DFT results

orthorhombic NiTh₂P (space group Amm2); r2SCAN; unit cell volume (Z = 2) 176.5 Å³
Li2SrS2 (space group P-3m1); PET-OMat-S (machine-learned potential); cell volume 102.8 Å³; number of atoms in the cell 5